Task: estimate the PBE+U result for triclinic Mg₄Ni₆SbO₁₂ (space group P1).
Answer: conventional cell volume (23 atoms) 366.4 Å³ and volume per atom 15.93 Å³

Task: estimate the GGA-PBEsol result for Ca2Sc3N4 (space group R-3m).
Answer: conventional cell volume (hexagonal axes, Z = 6) 773.3 Å³

Q: What does r²SCAN give for orthorhombic Mn₂FeAs₂ (space group Ibam)?
A: The conventional cell volume is 341.4 Å³ and the number of formula units Z is 4.

Q: What does SevenNet-0 (machine-learned potential) give for orthorhombic Cd₅BeS₄Se₂ (space group Pmm2)?
A: The conventional cell volume (Z = 1) is 300.7 Å³ and the volume per atom is 25.06 Å³.

Q: What does r²SCAN give for rhombohedral Sr₄ZrO₆ (space group R3̄c)?
A: The conventional cell volume (hexagonal axes) is 1040 Å³, the number of formula units Z is 6 and the volume per atom is 15.76 Å³.

Q: What does r²SCAN give for Tl2Ta2O7 (space group Imma)?
A: The conventional cell volume (44 atoms) is 601.0 Å³.

Task: estimate the r2SCAN+U result for tetragonal TlCoF₄ (space group P4/mmm).
Answer: conventional cell volume 93.42 Å³, number of atoms in the cell 6 and volume per atom 15.57 Å³

Task: estimate the r²SCAN result for trigonal SrMg₂N₂ (space group P3̄m1).
Answer: conventional cell volume 71.70 Å³, number of formula units Z 1 and volume per atom 14.34 Å³

Task: estimate the HSE06+D3(BJ) result for monoclinic C₁₂H₉NOS₂ (space group P2₁/c) (remark: doubtful: the cell isn't fully relaxed).
Answer: conventional cell volume 1080 Å³ and number of atoms in the cell 100

Task: estimate the GGA-PBEsol result for orthorhombic Cd₂Hg₂Zn₄P₄BrCl₃ (space group Fmm2).
Answer: conventional cell volume 1576 Å³ and number of formula units Z 4

Task: estimate the SevenNet-0 (machine-learned potential) result for tetragonal Pd₉CoSn₂ (space group P4/mmm).
Answer: conventional cell volume (12 atoms) 191.6 Å³

Q: What does WC give for tetragonal AgCu₂PSe₄ (space group I4̄2m)?
A: The conventional cell volume is 342.0 Å³, the number of atoms in the cell is 16 and the volume per atom is 21.38 Å³.

Q: What does r²SCAN give for tetragonal Zn₃Ga₂Cr₁₂S₂₄ (space group I4̄m2)?
A: The conventional cell volume is 1493 Å³, the number of formula units Z is 2 and the volume per atom is 18.21 Å³.

Task: estimate the GGA-PBEsol result for rhombohedral Ir (space group R3̄m).
Answer: conventional cell volume (hexagonal axes) 126.8 Å³, number of atoms in the cell 9 and volume per atom 14.09 Å³

Q: What does OFR2 give for orthorhombic Ta₃Cr₅ (space group Cmmm)?
A: The conventional cell volume is 217.9 Å³ and the number of atoms in the cell is 16.

Task: estimate the HSE06 result for orthorhombic YPd (space group Cmcm).
Answer: conventional cell volume (Z = 4) 179.2 Å³